[r2SCAN] Mg3BN3 (P63/mmc): unit cell volume = 173.2 Å³, number of atoms in the cell = 14
[Tersoff (force field)] rhombohedral ordered Si₀.₁₂₅Ge₀.₈₇₅ (R3, no. 146): unit cell volume (hexagonal axes) = 494.9 Å³, number of atoms in the cell = 24, volume per atom = 20.62 Å³
[HSE06] monoclinic K₆Fe₂O₅ (Cm, no. 8): unit cell volume (26 atoms) = 530.0 Å³, volume per atom = 20.38 Å³
[PBEsol] hcp Ag: unit cell volume (2 atoms) = 33.29 Å³
[SevenNet-0 (machine-learned potential)] cubic Cr₃Al (Pm3̄n, no. 223): unit cell volume = 98.46 Å³, number of atoms in the cell = 8
[PBEsol] orthorhombic Zr₂BP (Cmcm, no. 63): unit cell volume = 255.8 Å³, number of atoms in the cell = 16
[r2SCAN0] beta-SrCN₂: unit cell volume (hexagonal axes, Z = 3) = 204.8 Å³
[PBEsol] monoclinic KAuCdTe₂ (P2/c, no. 13): unit cell volume (10 atoms) = 334.2 Å³
[r2SCAN+rVV10] rhombohedral Bi₂SnTe₄ (R3̄m, no. 166): unit cell volume (hexagonal axes, Z = 3) = 715.9 Å³, volume per atom = 34.09 Å³
[r2SCAN] monoclinic Ba₂SnPb₃Te₆ (Cm, no. 8): unit cell volume (Z = 2) = 899.4 Å³, volume per atom = 37.47 Å³
[HSE06] cubic NaCuSe (F4̄3m, no. 216): unit cell volume (Z = 4) = 242.9 Å³
[r2SCAN] rhombohedral PbSnZn₂Te₄ (R3m, no. 160): unit cell volume (hexagonal axes) = 675.7 Å³, number of atoms in the cell = 24, volume per atom = 28.15 Å³
[r2SCAN] trigonal Co₂Al₃ (P3̄m1, no. 164): unit cell volume (5 atoms) = 66.58 Å³
[r2SCAN] Ba2FeSnO6 (I4mm): unit cell volume (Z = 4) = 534.8 Å³
[r2SCAN] Cd2Mg5O7 (R3m): unit cell volume (hexagonal axes) = 548.1 Å³, number of formula units Z = 3
[PBEsol] Sr4TeSe3 (R-3m): unit cell volume (hexagonal axes, 24 atoms) = 749.4 Å³